## Pb4SnS3Te2 (R3m)
r²SCAN+rVV10 results
remark: doubtful
hole effective mass mh* harmonically averaged over directions: 0.119 mₑ